| formula | functional | remark | EWF [eV] |
|---|---|---|---|
| largely disordered HfPt in contact with a-HfO2, interfacial oxygen 4.5 nm⁻² | r2SCAN | a learned potential made the glass; this method failed its lab check | 3.788 |
| crystalline Ni3Al in contact with a-Al2O3, interfacial oxygen 4.5 nm⁻² | r2SCAN | a learned potential made the glass; this method failed its lab check | 5.226 |
| W3Re in contact with a-HfSiO4 | r2SCAN | a learned potential made the glass; this method failed a lab check: effective work function on HfO₂ | 4.339 |
| crystalline RuTi in contact with a-ZrO2, interfacial oxygen 4.5 nm⁻² | r2SCAN | a learned potential made the glass; this method failed its lab check | 3.856 |
| crystalline W3AlN4 in contact with a-HfSiO4, interfacial oxygen 2 nm⁻² | r2SCAN | a learned potential made the glass; this method failed its lab check | 4.945 |
| largely disordered Zn3Zr on amorphous ZrO2 with 4.5 O/nm² between them | r2SCAN | a learned potential made the glass; this method failed its lab check | 3.713 |